Computed values

rVV10 predicts that NaNbOCl4 [C2] has a mean Nb-site bond distance (CN = 2) of 1.980 Å.